Calculated properties

Mg2Pd2Al3 [C2/m] by r2SCAN -> real relative permittivity (n² − k²) at 633 nm -3.8, imaginary relative permittivity (2nk) at 633 nm 20
hexagonal HfCuIn [P6₃mc] by r2SCAN -> real relative permittivity (n² − k²) at 633 nm 1.9, imaginary relative permittivity (2nk) at 633 nm 17
tetragonal LaNiAuGe₂ [I4̄m2] by r2SCAN -> real relative permittivity (n² − k²) at 633 nm 4.4, imaginary relative permittivity (2nk) at 633 nm 15
Ti3RhC2 [P63/mmc] by r2SCAN -> real relative permittivity (n² − k²) at 633 nm -1.2, imaginary relative permittivity (2nk) at 633 nm 24
orthorhombic ZrTa₁₄W [Cmmm] by r2SCAN -> real relative permittivity (n² − k²) at 633 nm -4.5, imaginary relative permittivity (2nk) at 633 nm 7.6
rhombohedral YNi₃Al₉ [R32] by r2SCAN -> real relative permittivity (n² − k²) at 633 nm 12, imaginary relative permittivity (2nk) at 633 nm 21
tetragonal LaZnGeO [P4/nmm] by r2SCAN -> real relative permittivity (n² − k²) at 633 nm 8.4, imaginary relative permittivity (2nk) at 633 nm 1.4
tetragonal Sc₅Mg₂Cu₂Ag [P4/mbm] by r2SCAN -> real relative permittivity (n² − k²) at 633 nm -4.0, imaginary relative permittivity (2nk) at 633 nm 14
cubic Ni₂PtSn [Fm3̄m] by r2SCAN -> real relative permittivity (n² − k²) at 633 nm -6.0, imaginary relative permittivity (2nk) at 633 nm 16
trigonal Ba₂Pt [P3̄m1] by r²SCAN+rVV10 -> real relative permittivity (n² − k²) at 633 nm -2.4, imaginary relative permittivity (2nk) at 633 nm 7.5
LaIrPt [Imma] by r2SCAN -> real relative permittivity (n² − k²) at 633 nm -6.7, imaginary relative permittivity (2nk) at 633 nm 28
NiRh2Te4 [Fd-3m] by r2SCAN -> real relative permittivity (n² − k²) at 633 nm 1.9, imaginary relative permittivity (2nk) at 633 nm 22